Simulation summary

ZrHfFe2Mn2Si4 (C222), +5.4% shear deformation between [010] and [001] / AM05 / density of states within about 0.2 eV of the Fermi energy 0.728 states/eV per atom / spin polarisation in the vicinity of the Fermi level -32.45 % / largest single-site spin moment (m_max) 2.255 μ_B
VNbB (I4/mmm), (100) slab, film thickness 9.9 Å / PBEsol / density of states within about 0.2 eV of the Fermi energy 0.681 states/eV per atom
Fe3As (Pm-3n) / r2SCAN+SOC / density of states within about 0.2 eV of the Fermi energy 0.578 states/eV per atom / largest single-site spin moment (m_max) 2.711 μ_B / maximum absolute local orbital moment 0.053 μ_B / total-energy difference E − E_Pm-3m 27.98 meV/atom
Al2BiSbTe4 (P2/m), at 3 GPa / TM / density of states within about 0.2 eV of the Fermi energy 0.418 states/eV per atom
WHf2Si6 (C222) / HISS / density of states within about 0.2 eV of the Fermi energy 0.173 states/eV per atom
Al8Mo2W (C2/m), (100) slab, film thickness 13.5 Å / HSE06 / density of states within about 0.2 eV of the Fermi energy 0.267 states/eV per atom
Sb2InSn (P4/mmm) / HISS (remark: doubtful: the k-mesh, or the interpolation on it, may be too coarse) / density of states within about 0.2 eV of the Fermi energy 0.439 states/eV per atom / mean magnitude of the group velocity on the Fermi surface 9.292 10⁵ m/s
V5S4 (I4/m) / PBEsol / density of states within about 0.2 eV of the Fermi energy 0.617 states/eV per atom
CuZrHf2N (P4/mmm) / LDA / density of states within about 0.2 eV of the Fermi energy 0.470 states/eV per atom
TiV2N (P4/nmm), on the lattice of ZrV2N / PBEsol / density of states within about 0.2 eV of the Fermi energy 0.849 states/eV per atom / Voigt–Reuss–Hill shear modulus 58.14 GPa / Young's modulus (Voigt–Reuss–Hill average) 152.5 GPa / elastic stiffness constant C11 218.9 GPa / elastic stiffness constant C12 69.50 GPa / elastic stiffness constant C13 89.78 GPa
Mo8V (I4/mmm), +1.6% isotropic strain within the (001) plane / BEEF-vdW / density of states within about 0.2 eV of the Fermi energy 0.593 states/eV per atom / strain energy 11.53 meV/atom / average of the two in-plane principal stresses (tension taken as positive) 7.305 GPa
Mo2YLaB2N2 (P4mm) / revTPSS / density of states within about 0.2 eV of the Fermi energy 0.232 states/eV per atom